DFT results

Formula	Symmetry	Theory	Remark	Result
Na2CO3	C2/m	SevenNet-l3i5+D3(BJ) (machine-learned potential)	-	unit-cell volume (Z = 4) 272.6 Å³
Sn3HfO8	P2, #3	MACE-MPA-0 (machine-learned potential)	-	unit cell volume 148.2 Å³; number of atoms in the cell 12; volume per atom 12.35 Å³
Hf2SSe3	P3m1, #156	PBE+D3(BJ)	doubtful	unit-cell volume 141.2 Å³; number of formula units Z 1
Pt2GeSi	P21/m, #11	PET-OMat-S (machine-learned potential)	-	unit cell volume (8 atoms) 128.8 Å³
CuCd2GaSe4	I-4, #82	r2SCAN	-	cell volume V (16 atoms) 401.4 Å³; volume per atom 25.09 Å³
ZrRuCoGe	F-43m, #216	PET-OMat-S (machine-learned potential)	-	unit cell volume 238.5 Å³; number of formula units Z 4
CaHfN2	P4/nmm, #129	MS2	-	unit cell volume 125.6 Å³; number of formula units Z 2
Ga3AlAsP3	Pmm2, #25	PBEsol	-	volume of the conventional unit cell (8 atoms) 166.3 Å³
InGa3Al2P6	P3m1, #156	GFN1-xTB (tight binding)	-	unit-cell volume 270.5 Å³; number of formula units Z 1; volume per atom 22.54 Å³
Pb6SeS2Te3	P31m	PBEsol	-	volume of the unit cell (12 atoms) 454.8 Å³
LiOH	P4/nmm, #129	PBE+D3(BJ)	-	unit-cell volume (6 atoms) 50.49 Å³; volume per atom 8.415 Å³
ZnCdO2	P4/mmm, #123	PBEsol	-	cell volume 45.97 Å³; number of formula units Z 1; volume per atom 11.49 Å³
SrCa2MgAu4	R-3m	PBEsol	-	unit cell volume (hexagonal axes) 545.3 Å³; number of atoms in the cell 24; volume per atom 22.72 Å³
wurtzite CdS	P63mc, #186	r2SCAN	-	unit cell volume (Z = 2) 101.9 Å³
CsSbBr6	R-3	HSE06	-	unit cell volume (hexagonal axes) 944.9 Å³; number of formula units Z 3
ScBrCl2	P1	HSE06+D3	-	volume of the conventional unit cell (8 atoms) 230.3 Å³